{"compound": "Mn4Fe3Ga2", "space_group": "P-1", "method": "r²SCAN", "elastic tensor component C44 [GPa]": 50.9, "elastic tensor component C55 [GPa]": 58.3, "elastic tensor component C66 [GPa]": 44.0, "elastic tensor component C14 [GPa]": 35.5, "elastic tensor component C15 [GPa]": 4.6, "elastic tensor component C16 [GPa]": -1.7}
{"compound": "Hf3ZrN3", "space_group": "I-43m", "method": "r²SCAN", "elastic tensor component C11 [GPa]": 352, "elastic tensor component C12 [GPa]": 157, "elastic tensor component C44 [GPa]": 127}
{"compound": "Fe6OF11", "space_group": "Cm", "method": "r2SCAN+U and HSE06", "elastic tensor component C11 [GPa]": 175, "elastic tensor component C12 [GPa]": 67.0, "elastic tensor component C13 [GPa]": 110, "elastic tensor component C22 [GPa]": 195, "elastic tensor component C23 [GPa]": 64.8, "elastic tensor component C33 [GPa]": 179}
{"compound": "YMg5Pt2", "space_group": "Immm", "method": "r²SCAN", "elastic tensor component C44 [GPa]": 18.0, "elastic tensor component C55 [GPa]": 39.6, "elastic tensor component C66 [GPa]": 46.4}
{"compound": "SnBSe3", "space_group": "P1", "method": "r2SCAN+rVV10", "elastic tensor component C11 [GPa]": 91.8, "elastic tensor component C12 [GPa]": 10.3, "elastic tensor component C13 [GPa]": 12.9, "elastic tensor component C22 [GPa]": 41.1, "elastic tensor component C23 [GPa]": 6.3, "elastic tensor component C33 [GPa]": 41.9}
{"compound": "C6H6BFO2", "space_group": "P2_1/c", "method": "r2SCAN+rVV10", "elastic tensor component C44 [GPa]": 4.8, "elastic tensor component C55 [GPa]": 18.3, "elastic tensor component C66 [GPa]": 11.1, "elastic tensor component C15 [GPa]": 15.0, "elastic tensor component C25 [GPa]": -4.9, "elastic tensor component C35 [GPa]": 11.9}
{"compound": "Sc6Rh5Ag", "space_group": "Immm", "method": "r²SCAN", "elastic tensor component C11 [GPa]": 206, "elastic tensor component C12 [GPa]": 109, "elastic tensor component C13 [GPa]": 94.7, "elastic tensor component C22 [GPa]": 197, "elastic tensor component C23 [GPa]": 109, "elastic tensor component C33 [GPa]": 207}
{"compound": "CoAuGe2", "space_group": "R-3m", "method": "r²SCAN", "elastic tensor component C11 [GPa]": 131, "elastic tensor component C12 [GPa]": 97.2, "elastic tensor component C13 [GPa]": 74.0, "elastic tensor component C33 [GPa]": 344, "elastic tensor component C44 [GPa]": 35.8, "elastic tensor component C14 [GPa]": -12.6}
{"compound": "Sr2PtGe2", "space_group": "C2/m", "method": "r²SCAN", "elastic tensor component C46 [GPa]": -4.2}
{"compound": "MnTiO4", "space_group": "P2/c", "method": "r2SCAN+U", "elastic tensor component C46 [GPa]": 12.8}
{"compound": "La2PtSn4", "space_group": "Amm2", "method": "r²SCAN", "elastic tensor component C44 [GPa]": 35.9, "elastic tensor component C55 [GPa]": 38.7, "elastic tensor component C66 [GPa]": 39.0}
{"compound": "EuEr2S4", "space_group": "Pnma", "method": "r²SCAN", "elastic tensor component C44 [GPa]": 46.0, "elastic tensor component C55 [GPa]": 28.0, "elastic tensor component C66 [GPa]": 35.0}